Computed values

Within DFT-r2SCAN, orthorhombic Mg2SnO4 in Cmmm is found to have a mean electron mass of 0.36 m_e.
HfPtSi in F-43m (+2.4% biaxial strain in the (001) plane, other dimensions held) was studied in AM05+SOC (remark: doubtful), where its mean electron mass equals 1.12 m_e.
monoclinic LiGaSi2N4 in Pc was studied in DFT-r2SCAN, where its mean electron mass equals 0.38 m_e.
Within r2SCAN+rVV10, GaAs (-4.5% biaxial strain in the (111) plane) (remark: doubtful) is found to have a mean electron mass of 0.32 m_e. Measurements on unstrained GaAs (zincblende, F-43m) find an electron mass of 0.07 m_e.